{"formula": "LaNiN", "sg": "P4_2/mmc, no. 131", "xc": "r2SCAN", "electrons per atom (filled shells, N 2p)": 4.1, "band centre from the Fermi level (filled shells, N 2p) [eV]": -4.26}
{"formula": "Ti6GaC3", "sg": "P2_1/m, no. 11", "xc": "r2SCAN", "electrons per atom (filled shells, Ti 3d)": 2.8, "band centre from the Fermi level (filled shells, Ti 3d) [eV]": -2.09, "electrons per atom (filled shells, Ga 4s)": 1.3, "band centre from the Fermi level (filled shells, Ga 4s) [eV]": -6.34, "electrons per atom (filled shells, Ga 4p)": 2.5, "band centre from the Fermi level (filled shells, Ga 4p) [eV]": -2.16}
{"formula": "Y8Sn3SbTe4", "sg": "R-3m, no. 166", "xc": "r2SCAN+rVV10", "electrons per atom (filled shells, Te 5p)": 4.6, "band centre from the Fermi level (filled shells, Te 5p) [eV]": -4.00}
{"formula": "Ba6N3IBr2", "sg": "P-3m1, no. 164", "xc": "r2SCAN+rVV10", "electrons per atom (filled shells, Ba 5p)": 6.0, "band centre from the valence band top (filled shells, Ba 5p) [eV]": -12.66, "electrons per atom (filled shells, N 2p)": 4.8, "band centre from the valence band top (filled shells, N 2p) [eV]": -0.51, "electrons per atom (filled shells, I 5p)": 5.7, "band centre from the valence band top (filled shells, I 5p) [eV]": -3.34}